Calculated properties

- SO2 [Aea2, no. 41], at 6 GPa: LDA hole mass (harmonic mean over directions) 1.242 m_e
- NaCa4B3N6 [Im-3m, no. 229]: r2SCAN hole mass (harmonic mean over directions) 0.800 m_e
- Pb2HgO2I2 [C2/m, no. 12]: r²SCAN+rVV10 (remark: doubtful) hole mass (harmonic mean over directions) 0.864 m_e
- Sr2In2Si2PN5 [P1, no. 1]: HLE17 hole mass (harmonic mean over directions) 1.925 m_e
- Ba2OTe [P4/nmm, no. 129], -3% biaxial strain in the (001) plane: GAM hole mass (harmonic mean over directions) 0.491 m_e, median energy of the optical transitions 5.033 eV, energy relative to the unstrained cell 19.19 meV/atom, mean in-plane stress, positive in tension -3.043 GPa
- Lu2C3N6 [C2/m, no. 12]: r2SCAN (remark: doubtful) hole mass (harmonic mean over directions) 1.433 m_e
- Pb2Mn2S3Te [Pm]: HISS (remark: not the ground state; doubtful) hole mass (harmonic mean over directions) 0.532 m_e
- RbK2LaBr6 [R3, no. 146]: PBEsol (remark: doubtful) hole mass (harmonic mean over directions) 7.877 m_e
- ordered In0.2Ga0.2Al0.6P [R3m, no. 160], +3.6% biaxial strain in the (0001) plane: PBEsol hole mass (harmonic mean over directions) 0.326 m_e, energy relative to the unstrained cell 28.04 meV/atom, mean in-plane stress, positive in tension 5.600 GPa
- YLuPAsO8 [I-4m2]: LDA+U hole mass (harmonic mean over directions) 3.123 m_e
- Lu2NbBiO8 [C2, no. 5]: PBEsol hole mass (harmonic mean over directions) 2.032 m_e, shear modulus (Hill average) 48.32 GPa, Young's modulus (Hill average) 130.6 GPa, Poisson's ratio (Hill average) 0.351, longitudinal speed of sound in a polycrystal 4.867 km/s
- BiScS3 [P21/m, no. 11]: r2SCAN hole mass (harmonic mean over directions) 0.572 m_e
- Pb2Se3 [C2/c, no. 15], on the lattice of Pb2Te3: PBEsol (remark: doubtful) hole mass (harmonic mean over directions) 0.420 m_e
- InTeCl [C2/m, no. 12]: rev-vdW-DF2 (remark: doubtful: the cells may differ in a second way, such as a distortion that only some of them made, so their differences needn't come from the stated change) hole mass (harmonic mean over directions) 0.375 m_e
- Mg2SnSiN4 [I-42m]: EV93 hole mass (harmonic mean over directions) 1.455 m_e
- BaScSe2F [P4/mmm, no. 123]: PBEsol hole mass (harmonic mean over directions) 0.383 m_e, shear modulus (Hill average) 41.28 GPa, Young's modulus (Hill average) 102.8 GPa, elastic constant C11 132.4 GPa, elastic constant C12 35.79 GPa